First-principles data

r2SCAN+rVV10 run on Cu₂WSe₄ in I-42m, at 300 K finished: wavenumber below which modes carry 50% of the heat in a polycrystal with 100 nm grains = 46 cm^-1, wavenumber below which modes carry 90% of the heat in a polycrystal with 100 nm grains = 100 cm^-1
r2SCAN+rVV10 run on Cs2Ag2TiS4 in P42/mcm, at 300 K finished: wavenumber below which modes carry 50% of the heat in a polycrystal with 100 nm grains = 33 cm^-1, wavenumber below which modes carry 90% of the heat in a polycrystal with 100 nm grains = 83 cm^-1
DFT (r2SCAN) run on Zn₂AlAsO₆ in C2/c, at 600 K finished: wavenumber below which modes carry 50% of the heat in a polycrystal with 100 nm grains = 75 cm^-1, wavenumber below which modes carry 90% of the heat in a polycrystal with 100 nm grains = 279 cm^-1
r2SCAN+rVV10 run on Ba5PtSe4 in I4/mmm, at 600 K finished: wavenumber below which modes carry 50% of the heat in a polycrystal with 100 nm grains = 54 cm^-1, wavenumber below which modes carry 90% of the heat in a polycrystal with 100 nm grains = 99 cm^-1
DFT (r2SCAN) run on Ga₂Al₂Sb₂O₉ in Pbam, at 300 K finished: wavenumber below which modes carry 90% of the heat in a polycrystal with 100 nm grains = 425 cm^-1
DFT (r2SCAN) run on fluorite-type BaF₂, at 300 K finished: wavenumber below which modes carry 50% of the heat in a polycrystal with 100 nm grains = 71 cm^-1, wavenumber below which modes carry 90% of the heat in a polycrystal with 100 nm grains = 189 cm^-1
DFT (r2SCAN) run on Sr₄HfZr₃O₁₂ in P-1, at 600 K finished: wavenumber below which modes carry 50% of the heat in a polycrystal with 100 nm grains = 70 cm^-1, wavenumber below which modes carry 90% of the heat in a polycrystal with 100 nm grains = 346 cm^-1
DFT (r2SCAN) run on β-CaB₄O₇, at 300 K finished: wavenumber below which modes carry 50% of the heat in a polycrystal with 100 nm grains = 206 cm^-1, wavenumber below which modes carry 90% of the heat in a polycrystal with 100 nm grains = 600 cm^-1
DFT (r2SCAN) run on Ta2Pt3S8 in Pbam, at 600 K finished: wavenumber below which modes carry 50% of the heat in a polycrystal with 100 nm grains = 68 cm^-1, wavenumber below which modes carry 90% of the heat in a polycrystal with 100 nm grains = 144 cm^-1
DFT (r2SCAN) run on Sc3InS6 in R3, at 300 K finished: wavenumber below which modes carry 50% of the heat in a polycrystal with 100 nm grains = 58 cm^-1, wavenumber below which modes carry 90% of the heat in a polycrystal with 100 nm grains = 201 cm^-1
r2SCAN+U run on La2Ni2O5 in C2/c, at 300 K finished: wavenumber below which modes carry 50% of the heat in a polycrystal with 100 nm grains = 61 cm^-1, wavenumber below which modes carry 90% of the heat in a polycrystal with 100 nm grains = 260 cm^-1
r2SCAN+U run on orthorhombic perovskite TmFeO₃, at 300 K finished: wavenumber below which modes carry 50% of the heat in a polycrystal with 100 nm grains = 76 cm^-1, wavenumber below which modes carry 90% of the heat in a polycrystal with 100 nm grains = 309 cm^-1
r2SCAN+U run on NiPtIrO₆ in P-31c, at 300 K finished: wavenumber below which modes carry 50% of the heat in a polycrystal with 100 nm grains = 92 cm^-1, wavenumber below which modes carry 90% of the heat in a polycrystal with 100 nm grains = 198 cm^-1
r2SCAN+rVV10 run on Ba₃NbAs₃O in Pnma, at 300 K finished: wavenumber below which modes carry 50% of the heat in a polycrystal with 100 nm grains = 43 cm^-1, wavenumber below which modes carry 90% of the heat in a polycrystal with 100 nm grains = 86 cm^-1
DFT (r2SCAN) run on BaMnSi₂S₆ in C2/c, at 600 K finished: wavenumber below which modes carry 50% of the heat in a polycrystal with 100 nm grains = 51 cm^-1, wavenumber below which modes carry 90% of the heat in a polycrystal with 100 nm grains = 421 cm^-1
r2SCAN+U run on MgMo₂O₂(PO₄)₂ in P-1, at 600 K finished: wavenumber below which modes carry 50% of the heat in a polycrystal with 100 nm grains = 101 cm^-1, wavenumber below which modes carry 90% of the heat in a polycrystal with 100 nm grains = 344 cm^-1